Computed values

Compound & Symmetry & Method & Result \\
\hline
Ta3GaC & Cmcm & r2SCAN & volume of the unit cell (Z = 4) 291.6 Å³ \\
HfW$_{2}$ZrSi$_{4}$ & Pm, No. 6 & AM05 & cell volume V 122.9 Å³; number of formula units Z 1; volume per atom 15.36 Å³ \\
AlCa$_{2}$F$_{7}$ & Pnma, No. 62 & r2SCAN & conventional cell volume (Z = 4) 510.8 Å³ \\
KTaB2O6 & Pmn21 & r2SCAN & unit cell volume (20 atoms) 269.6 Å³; volume per atom 13.48 Å³ \\
bismuth sulfoiodide & P3m1, No. 156 & SevenNet-0+D3(BJ) (machine-learned potential) & unit-cell volume (3 atoms) 93.95 Å³; volume per atom 31.32 Å³ \\
AlLa$_{2}$Ge & Amm2, No. 38 & r2SCAN & unit-cell volume 224.7 Å³; number of atoms in the cell 8 \\
Au$_{2}$CdGeSe$_{2}$S$_{2}$ & C2, No. 5 & r²SCAN+rVV10 & cell volume V 376.3 Å³; number of atoms in the cell 16 \\
Sb$_{4}$SeS$_{5}$ & P2$_{1}$/m, No. 11 & PET-OMat-S+D3(BJ) (machine-learned potential) & cell volume 478.5 Å³; number of formula units Z 2 \\